DFT results

At the MACE-MPA-0 (machine-learned potential) level, Au2BiInO4 (P-3m1) shows a cell volume of 136.5 Å³, a number of atoms in the cell of 8 and a volume per atom of 17.06 Å³.